Calculated properties

Ba2ZnSi2O7 (C2/c), P on Si's site, in the growth that favours it most by r2SCAN with HSE06 band edges -> defect formation energy of the +1 charge state for E_F at the valence band edge -2.87 eV, defect formation energy of the -1 charge state for E_F at the valence band edge 7.30 eV
Cu2HgSeSiTe3 (Cm, no. 8), point defect Te_{Se}, in the growth that favours it most by r2SCAN+rVV10 with HSE06 band edges -> defect formation energy of the 0 charge state for E_F at the valence band edge -0.03 eV
Rb2Na3ReO6 (C2/m), Pr on Na's site, site 4h at 0 0.17 0.5, in the growth that favours it most by r2SCAN with HSE06 band edges (remark: further charges may be stable) -> defect formation energy of the +2 charge state for E_F at the valence band edge -4.90 eV, defect formation energy of the +1 charge state for E_F at the valence band edge -2.76 eV
AlCu2InSe4 (I-42m, no. 121), point defect F_{Se}, in the growth that favours it most by r2SCAN with HSE06 band edges -> defect formation energy of the +1 charge state for E_F at the valence band edge 1.23 eV, defect formation energy of the 0 charge state for E_F at the valence band edge 2.10 eV, defect formation energy of the -1 charge state for E_F at the valence band edge 2.99 eV
olivine-type GeMg2Se4, point defect Ge_{Mg}, site 4a at 0 0 0, in the growth that favours it most by r2SCAN with HSE06 band edges (remark: further charges may be stable) -> defect formation energy of the +2 charge state for E_F at the valence band edge -0.88 eV, defect formation energy of the +1 charge state for E_F at the valence band edge -0.40 eV, defect formation energy of the 0 charge state for E_F at the valence band edge 0.47 eV
Al7FO16Sr6 (I-42d, no. 122), point defect F_{i}, in the growth that favours it most by r2SCAN with HSE06 band edges (remark: further charges may be stable) -> defect formation energy of the 0 charge state for E_F at the valence band edge 1.48 eV, defect formation energy of the -1 charge state for E_F at the valence band edge 3.21 eV
Na3Cd2AsO6 (C2/m), In on Cd's site, in the growth that favours it most by r2SCAN with HSE06 band edges (remark: further charges may be stable) -> defect formation energy of the +1 charge state for E_F at the valence band edge -2.08 eV, defect formation energy of the -1 charge state for E_F at the valence band edge 3.97 eV
C12H16CaK2N12O16 (C2/m), Ca on K's site, in equilibrium with the phases into which the crystal would decompose by r2SCAN+rVV10 with HSE06 band edges (remark: further charges may be stable) -> defect formation energy of the +1 charge state for E_F at the valence band edge -2.00 eV, defect formation energy of the 0 charge state for E_F at the valence band edge 2.61 eV
CaIr2P2 (P3221), S on P's site, in the growth that favours it most by r2SCAN with HSE06 band edges -> defect formation energy of the +1 charge state for E_F at the valence band edge 2.01 eV, defect formation energy of the -1 charge state for E_F at the valence band edge 3.18 eV, defect formation energy of the -2 charge state for E_F at the valence band edge 3.98 eV, defect formation energy of the -3 charge state for E_F at the valence band edge 4.82 eV
As4CdMgSi2 (I-4, no. 82), point defect P_{Si}, site 2d at 0 0.5 0.75, in the growth that favours it most by r2SCAN with HSE06 band edges (remark: further charges may be stable) -> defect formation energy of the +1 charge state for E_F at the valence band edge 0.27 eV, defect formation energy of the 0 charge state for E_F at the valence band edge 1.67 eV, defect formation energy of the -1 charge state for E_F at the valence band edge 3.01 eV, defect formation energy of the -2 charge state for E_F at the valence band edge 5.18 eV, defect formation energy of the -3 charge state for E_F at the valence band edge 7.39 eV
Ba3O6Y2 (I4/mmm, no. 139), point defect Vac_{Ba}, site 4e at 0 0 0.18, in the growth that favours it most by r2SCAN with HSE06 band edges (remark: further charges may be stable) -> defect formation energy of the -1 charge state for E_F at the valence band edge 3.60 eV, defect formation energy of the -2 charge state for E_F at the valence band edge 4.31 eV
Ca2HfO4 (Pbam, no. 55), point defect Pm_{Ca}, in the growth that favours it most by r2SCAN with HSE06 band edges (remark: further charges may be stable) -> defect formation energy of the +1 charge state for E_F at the valence band edge -4.34 eV, defect formation energy of the -1 charge state for E_F at the valence band edge 6.22 eV
Li2O2 (C2/m), N on O's site, in equilibrium with the phases into which the crystal would decompose by r2SCAN with HSE06 band edges -> defect formation energy of the +1 charge state for E_F at the valence band edge 2.34 eV, defect formation energy of the 0 charge state for E_F at the valence band edge 3.63 eV, defect formation energy of the -1 charge state for E_F at the valence band edge 7.28 eV
C21H14BrClN2 (P-1, no. 2), point defect F_{Cl}, in equilibrium with the phases into which the crystal would decompose by r2SCAN+rVV10 with HSE06 band edges -> defect formation energy of the 0 charge state for E_F at the valence band edge -0.07 eV
MgO5Te2 (Pbcn, no. 60), point defect Te_{Mg}, in the growth that favours it most by r2SCAN with HSE06 band edges -> defect formation energy of the +2 charge state for E_F at the valence band edge -0.87 eV, defect formation energy of the +1 charge state for E_F at the valence band edge 1.48 eV, defect formation energy of the -1 charge state for E_F at the valence band edge 4.36 eV, defect formation energy of the -2 charge state for E_F at the valence band edge 6.14 eV
Mg3S2Se (Immm, no. 71), point defect Se_{S}, in the growth that favours it most by r2SCAN with HSE06 band edges -> defect formation energy of the +1 charge state for E_F at the valence band edge 0.24 eV, defect formation energy of the 0 charge state for E_F at the valence band edge 0.04 eV
monoclinic Y2O3 (C2/m), interstitial H, in the growth that favours it most by r2SCAN with HSE06 band edges -> defect formation energy of the +1 charge state for E_F at the valence band edge -1.66 eV, defect formation energy of the -1 charge state for E_F at the valence band edge 5.24 eV
orpiment (As2S3) (P21/c), N on S's site, site 4e at 0.39 0.62 0.9, in the growth that favours it most by r2SCAN+rVV10 with HSE06 band edges -> defect formation energy of the +1 charge state for E_F at the valence band edge 2.59 eV, defect formation energy of the 0 charge state for E_F at the valence band edge 3.03 eV, defect formation energy of the -1 charge state for E_F at the valence band edge 3.83 eV
Ca2SnO4 (calcium orthostannate) (Imma, no. 74), point defect Vac_{Sn}, in the growth that favours it most by r2SCAN with HSE06 band edges (remark: further charges may be stable) -> defect formation energy of the +2 charge state for E_F at the valence band edge 4.32 eV, defect formation energy of the +1 charge state for E_F at the valence band edge 5.20 eV, defect formation energy of the 0 charge state for E_F at the valence band edge 6.18 eV, defect formation energy of the -1 charge state for E_F at the valence band edge 7.83 eV, defect formation energy of the -2 charge state for E_F at the valence band edge 9.60 eV, defect formation energy of the -3 charge state for E_F at the valence band edge 11.78 eV
sulvanite-type copper vanadium telluride, native vanadium interstitial, in the growth that favours it most by r2SCAN+rVV10 with HSE06 band edges (remark: further charges may be stable) -> defect formation energy of the +3 charge state for E_F at the valence band edge 1.50 eV, defect formation energy of the +2 charge state for E_F at the valence band edge 0.66 eV, defect formation energy of the +1 charge state for E_F at the valence band edge 0.84 eV, defect formation energy of the 0 charge state for E_F at the valence band edge 1.44 eV, defect formation energy of the -1 charge state for E_F at the valence band edge 2.27 eV
Al3As4Ga (P-43m, no. 215), point defect Mg_{Al}, in the growth that favours it most by r2SCAN with HSE06 band edges -> defect formation energy of the 0 charge state for E_F at the valence band edge 1.31 eV, defect formation energy of the -1 charge state for E_F at the valence band edge 1.39 eV
huntite-type holmium aluminum borate, point defect Si_{B}, site 9e at 0.44 0 0.5, in the growth that favours it most by r2SCAN with HSE06 band edges (remark: further charges may be stable) -> defect formation energy of the +1 charge state for E_F at the valence band edge -2.43 eV, defect formation energy of the 0 charge state for E_F at the valence band edge 3.50 eV, defect formation energy of the -1 charge state for E_F at the valence band edge 8.33 eV
half-Heusler niobium iron antimonide, point defect O_{Sb}, in the growth that favours it most by r2SCAN with HSE06 band edges (remark: further charges may be stable) -> defect formation energy of the -1 charge state for E_F at the valence band edge 7.00 eV, defect formation energy of the -2 charge state for E_F at the valence band edge 8.14 eV, defect formation energy of the -3 charge state for E_F at the valence band edge 9.04 eV
Cu6Hg3As4S12 (R3), Er on Hg's site, in the growth that favours it most by r2SCAN with HSE06 band edges (remark: further charges may be stable) -> defect formation energy of the +1 charge state for E_F at the valence band edge 1.02 eV, defect formation energy of the -1 charge state for E_F at the valence band edge 2.92 eV